Calculated properties

r²SCAN gives Hf5 N4 (I4/m) a unit cell volume (Z = 2) of 231.3 Å³.
DFT-LDA gives SiSn (I212121) a cell volume of 414.7 Å³ and a number of formula units Z of 8.